Simulation summary

With r2SCAN+rVV10, we obtain for tetragonal CuRb2Br2Cl4 (#139) a magnetic moment per atom of 0.00 μB per atom.
With r2SCAN with spin–orbit coupling, we obtain for hole transport in orthorhombic ScNaCl4 (#60) (remark: The holes are so heavy that they may hop rather than move in bands, which the calculation assumes) a thermoelectric power (TEP) at 600 K with doping of 1e+18 per cubic centimetre of 784 μV/K, a thermoelectric power (TEP) at 600 K with doping of 1e+19 per cubic centimetre of 586 μV/K, a thermoelectric power (TEP) at 600 K with doping of 1e+20 per cubic centimetre of 388 μV/K and a thermoelectric power (TEP) at 600 K with doping of 1e+21 per cubic centimetre of 197 μV/K.
With r2SCAN+rVV10, we obtain for orthorhombic BiAuNa2 (#63) a dNN(Au–Bi) of 2.77 Å and a dNN(Na–Bi) of 3.17 Å.
With Boltzmann equation in r2SCAN, we obtain for tetragonal MoGa2O6 (#136) a r2SCAN BTE coherent share of κ_lat at room temperature of 20.83 %, a max-to-min anisotropy ratio of the phonon thermal conductivity at room temperature from r²SCAN BTE calculations of 1.19, a lattice thermal conductivity along the least conductive direction at room temperature (BTE, r2SCAN) of 4.23 W m-1 K-1, a ⟨Γ/ω⟩ (phonon BTE, r2SCAN, 300 K) of 5.96 % and a directionally averaged lattice thermal conductivity κL at room temperature from the r2SCAN phonon BTE of 4.76 W m-1 K-1.
Calculations on triclinic MnTl3Cl6 (#2) with r2SCAN+U+rVV10 yield a formation energy per atom of -1.23 eV per atom.
With r²SCAN, we obtain for monoclinic PdSr2P2 (#12) a P–P nearest-neighbor distance of 2.23 Å, a dNN(Pd–P) of 2.37 Å and a dNN(Sr–P) of 3.09 Å.
Calculations on trigonal CoMgSrF6 (#163) with HSE06 yield a calculated energy band gap of 5.23 eV.
With r2SCAN+rVV10, we obtain for orthorhombic CdMgSe2 (#33) a bulk modulus of 52 GPa.